First-principles data

formula & space group & case & method & magnetic moment per atom [μB per atom] \\
\hline
MgMo2O4 & No. 227 & - & r²SCAN+U+rVV10 & 0.00 \\
Mn5SbTe8 & No. 156 & - & r²SCAN+rVV10 & 0.00 \\
Na4BaBi2 & R-3m & - & r²SCAN+rVV10 & 0.00 \\
Li2CuW2O8 & No. 2 & -3% uniaxial strain along [100] & PBE & 0.08 \\
Na2WO4 & No. 13 & - & PBE & 0.00 \\
LaNbSi & P4/nmm & - & r²SCAN & 0.21 \\
Sc2CBr2 & No. 166 & - & r²SCAN+rVV10 & 0.00 \\
Ta2NbMoAs4 & No. 25 & - & rev-vdW-DF2 & 0.00 \\
K2Si2O5 & No. 9 & - & r²SCAN+rVV10 & 0.00 \\
CsAgSnF6 & No. 149 & - & r²SCAN & 0.00 \\
K2Ag4O3 & No. 74 & - & r²SCAN & 0.00 \\
Fe2CrSi2O8 & No. 2 & - & r²SCAN & 0.03 \\
Na3SrNiGe & No. 129 & - & r²SCAN & 0.00 \\
LiCaAuGe & No. 216 & - & PBE & 0.00 \\
LiGa2O3(OH) & No. 6 & - & r²SCAN & 0.00 \\
Sc2RuGa & No. 225 & - & PBE & 0.00 \\